Computed values

According to DFT-PBEsol, barium tellurate [P2_1/c, monoclinic] has a unit cell volume of 403.8 Å³ and a number of atoms in the cell of 24.
At the DFT-r2SCAN level, Hf4Nb2Ga3C3 [C2/c, monoclinic] shows a cell volume V of 744.5 Å³ and a number of formula units Z of 4.
At the DFT-r2SCAN level, Rb2TlGaTe4 [I-42m, tetragonal] shows a unit cell volume (Z = 2) of 585.8 Å³.
According to r2SCAN+SOC, BaRh3Sn2 [P6/mmm, hexagonal] has a cell volume V (Z = 1) of 126.4 Å³.
According to DFT-r2SCAN, gallium antimonide [Cmcm, orthorhombic] (remark: doubtful: it relaxed to a cell whose proportions differ from the given one's by over 8%) has a cell volume (8 atoms) of 200.7 Å³ and a volume per atom of 25.09 Å³.
According to DFT-PBE, manganese(II) selenide [Fm-3m, cubic] (remark: not the ground state) has a conventional cell volume (Z = 4) of 157.2 Å³.
At the r2SCAN+U level, KNi2Al2SbSi2O12 [C2, monoclinic] shows a unit cell volume (Z = 2) of 500.0 Å³ and a volume per atom of 12.50 Å³.
At the DFT-HSE06 level, NbV2Mo [C2] shows a volume of the conventional unit cell (Z = 2) of 118.6 Å³ and a volume per atom of 14.82 Å³.